DFT results

Compound	Symmetry	Theory	Lowest optical-branch frequency at the BZ center (negative for an imaginary mode) [1/cm]
TaNb3	P4/mmm	r2SCAN meta-GGA	99.64
In₂AlP₃	I-4m2	PBE+D3(BJ)	61.24